| Crystal | Symmetry | System | experiment | Method | Result |
|---|---|---|---|---|---|
| Ti4Pt2In5 | P2/m | - | - | DFT (r2SCAN) | energy above hull 33 meV/atom; cohesive energy 4.33 eV/atom; states at Fermi level 0.35 per eV per atom; unenhanced Sommerfeld coefficient 9.0 mJ/(mol K²); density 9.13 g/cm³; formation energy with spin-orbit coupling -0.503 eV/atom |
| double perovskite Sr2CaIrO6 | - | - | - | DFT (r2SCAN) | isochoric heat capacity (50 K) 40 J/(mol K); isochoric heat capacity (100 K) 96 J/(mol K); isochoric heat capacity (200 K) 166 J/(mol K); isochoric heat capacity (298 K) 201 J/(mol K); isochoric heat capacity (600 K) 235 J/(mol K); isochoric heat capacity (1000 K) 244 J/(mol K) |
| Ti5Sn2C3 | R-3m | - | - | DFT (r2SCAN) | energy above hull 0.0 meV/atom; cohesive energy 6.13 eV/atom; states at Fermi level 0.33 per eV per atom; unenhanced Sommerfeld coefficient 7.9 mJ/(mol K²); density 6.12 g/cm³; formation energy with spin-orbit coupling -0.855 eV/atom |
| Sc2Ir3Al9 | C2/c | - | - | r²SCAN, harmonic, at constant volume | harmonic heat capacity at 298 K by r2SCAN 307 J/(mol K) |
| Nd2CoPtO6 | P21/c | - | - | r²SCAN+U | isochoric heat capacity (50 K) 35 J/(mol K); isochoric heat capacity (100 K) 89 J/(mol K); isochoric heat capacity (200 K) 163 J/(mol K); isochoric heat capacity (298 K) 200 J/(mol K); isochoric heat capacity (600 K) 235 J/(mol K); isochoric heat capacity (1000 K) 244 J/(mol K) |
| ordered Sr0.75Ca0.25Si2 | R32 | - | - | DFT (r2SCAN) | energy above hull 15 meV/atom; cohesive energy 4.14 eV/atom; states at Fermi level 0.15 per eV per atom; unenhanced Sommerfeld coefficient 1.02 mJ/(mol K²); density 3.20 g/cm³ |
| ordered AlAs0.25P0.75 | P-43m | - | - | a learned potential, harmonic, at constant volume, on a structure that the potential relaxed and DFT didn't | harmonic heat capacity at 298 K by a learned potential 41.4 J/(mol K) |
| FeCo4Si3 | Cmmm | - | - | PBEsol+DMFT | electronic heat capacity coefficient γ 50.528 mJ/(mol K²) |
| HfTe4 | P4/mcc | - | - | DFT-PBEsol | lowest optical phonon at the zone centre (negative if imaginary) 63.41 cm⁻¹; mean linear thermal expansion coefficient at 300 K 12.68 10⁻⁶/K; mean Grüneisen parameter at 300 K 0.815; heat capacity at constant pressure at 300 K 123.70 J/(mol K); entropy at 298.15 K 218.55 J/(mol K) |
| Ti2Br5F | Amm2 | - | - | PBEsol+DMFT | electronic heat capacity coefficient γ 29.064 mJ/(mol K²) |
| Ti2RuRh | Fm-3m | - | - | DFT (r2SCAN) | energy above hull 31 meV/atom; cohesive energy 6.07 eV/atom; states at Fermi level 0.83 per eV per atom; unenhanced Sommerfeld coefficient 7.88 mJ/(mol K²); density 8.56 g/cm³ |
| Fe14IrGe | Cmmm | - | - | DFT (r2SCAN) | energy above hull 27 meV/atom; cohesive energy 4.82 eV/atom; states at Fermi level 0.56 per eV per atom; unenhanced Sommerfeld coefficient 21.3 mJ/(mol K²); density 8.95 g/cm³; formation energy with spin-orbit coupling -0.049 eV/atom |
| Bi2NiPtO6 | R3 | - | - | r²SCAN+U | vibrational entropy (50 K) 24 J/(mol K); vibrational entropy (100 K) 70 J/(mol K); vibrational entropy (200 K) 161 J/(mol K); vibrational entropy (298 K) 236 J/(mol K); vibrational entropy (600 K) 391 J/(mol K); vibrational entropy (1000 K) 514 J/(mol K) |
| anti-Th3P4-type La4Bi3 | - | - | - | hybrid HSE06, quasi-harmonic to first order, at constant pressure, with the electrons' part, if any | heat capacity at constant pressure at 300 K by HSE06 177.1 J/(mol K) |
| YSc2Zr3N6 | C2/m | - | - | DFT (r2SCAN) | energy above hull 26 meV/atom; cohesive energy 6.87 eV/atom; states at Fermi level 0.25 per eV per atom; unenhanced Sommerfeld coefficient 7.0 mJ/(mol K²); density 6.08 g/cm³ |
| La3WO6(BO3) | P63 | - | - | DFT (r2SCAN) | vibrational entropy (50 K) 25 J/(mol K); vibrational entropy (100 K) 84 J/(mol K); vibrational entropy (200 K) 199 J/(mol K); vibrational entropy (298 K) 293 J/(mol K); vibrational entropy (600 K) 496 J/(mol K); vibrational entropy (1000 K) 662 J/(mol K) |
| CaMn4O5 | I4/m | - | - | r²SCAN+U, quasi-harmonic to first order, at constant pressure, with the electrons' part, if any | heat capacity at constant pressure at 300 K by r2SCAN+U 218 J/(mol K) |
| SrCaZnP2 | Cmc21 | - | - | DFT (r2SCAN) | isochoric heat capacity (50 K) 33.0 J/(mol K); isochoric heat capacity (100 K) 75.0 J/(mol K); isochoric heat capacity (200 K) 107.0 J/(mol K); isochoric heat capacity (298 K) 116.0 J/(mol K); isochoric heat capacity (600 K) 122.5 J/(mol K); isochoric heat capacity (1000 K) 124.0 J/(mol K) |
| Ru2C | Pnnm | using the Co2C cell parameters | - | PBEsol+DMFT | electronic heat capacity coefficient γ 6.678 mJ/(mol K²) |
| AgMgIn2Te4 | Fmm2 | - | - | r²SCAN+rVV10 | energy above hull 90 meV/atom; cohesive energy 2.98 eV/atom; states at Fermi level 0.18 per eV per atom; unenhanced Sommerfeld coefficient 3.44 mJ/(mol K²); density 5.31 g/cm³; formation energy with spin-orbit coupling -0.434 eV/atom |
| Zn2MnS3 | Cc | - | - | DFT (r2SCAN) | vibrational entropy (50 K) 18.6 J/(mol K); vibrational entropy (100 K) 57.0 J/(mol K); vibrational entropy (200 K) 127.2 J/(mol K); vibrational entropy (298 K) 178.8 J/(mol K); vibrational entropy (600 K) 277.8 J/(mol K); vibrational entropy (1000 K) 352.8 J/(mol K) |
| VPt2S3Se3 | Cm | on the lattice of SnPt2S3Se3 | - | PBEsol+DMFT | electronic heat capacity coefficient γ 90.45 mJ/(mol K²) |
| SrIr2B2 | Fddd | - | - | DFT (r2SCAN) | vibrational entropy (50 K) 11.0 J/(mol K); vibrational entropy (100 K) 40.0 J/(mol K); vibrational entropy (200 K) 89.5 J/(mol K); vibrational entropy (298 K) 127.0 J/(mol K); vibrational entropy (600 K) 204.0 J/(mol K); vibrational entropy (1000 K) 265.5 J/(mol K) |
| Li2AgGe | R-3m | - | - | DFT (r2SCAN) | energy above hull 0.0 meV/atom; cohesive energy 2.80 eV/atom; states at Fermi level 0.14 per eV per atom; unenhanced Sommerfeld coefficient 1.32 mJ/(mol K²); density 5.31 g/cm³ |
| Ti2Cu3 | I4/mmm | - | - | PBEsol+DMFT | electronic heat capacity coefficient γ 19.820 mJ/(mol K²) |
| ZrS2 | C2/m | - | ZrS2 (P-3m1): linear thermal expansion coefficient = 11.7 10⁻⁶/K (300 to 1273 K), heat capacity = 68.8 J/(mol K) (298 K), standard entropy = 18.7 cal/(mol K) (298 K) | DFT-PBEsol | lowest optical phonon at the zone centre (negative if imaginary) 67.77 cm⁻¹; mean linear thermal expansion coefficient at 300 K 10.76 10⁻⁶/K; mean Grüneisen parameter at 300 K 0.786; heat capacity at constant pressure at 300 K 68.70 J/(mol K); entropy at 298.15 K 91.14 J/(mol K) |
| CaY12Co6 | Im-3 | - | - | DFT (r2SCAN) | energy above hull 63 meV/atom; cohesive energy 4.22 eV/atom; states at Fermi level 0.66 per eV per atom; unenhanced Sommerfeld coefficient 29.8 mJ/(mol K²); density 4.96 g/cm³ |
| InSbSe4 | P2/m | - | - | r²SCAN+rVV10 | energy above hull 67 meV/atom; cohesive energy 3.05 eV/atom; states at Fermi level 0.10 per eV per atom; unenhanced Sommerfeld coefficient 1.50 mJ/(mol K²); density 5.88 g/cm³; formation energy with spin-orbit coupling -0.340 eV/atom |
| LaMg6Cu6 | Immm | - | - | DFT (r2SCAN) | energy above hull 56 meV/atom; cohesive energy 2.97 eV/atom; states at Fermi level 0.48 per eV per atom; unenhanced Sommerfeld coefficient 14.8 mJ/(mol K²); density 4.98 g/cm³ |
| zinc-blende MgTe | - | - | - | r²SCAN+rVV10, quasi-harmonic to first order, at constant pressure, with the electrons' part, if any | heat capacity at constant pressure at 300 K by r2SCAN 47.0 J/(mol K) |
| CuGa12Al6 | R-3 | - | - | DFT (r2SCAN) | energy above hull 145 meV/atom; cohesive energy 3.02 eV/atom; states at Fermi level 0.39 per eV per atom; unenhanced Sommerfeld coefficient 17.3 mJ/(mol K²); density 5.13 g/cm³ |
| Sc2SbTe | P4/mmm | - | - | PET-OMAD-S (machine-learned potential) | lowest optical phonon at the zone centre (negative if imaginary) 41.51 cm⁻¹; mean linear thermal expansion coefficient at 300 K 9.060 10⁻⁶/K; thermal expansion coefficient across the c axis at 300 K 9.220 10⁻⁶/K; thermal expansion coefficient along the c axis at 300 K 8.738 10⁻⁶/K; mean Grüneisen parameter at 300 K 1.180; heat capacity at constant pressure at 300 K 96.00 J/(mol K) |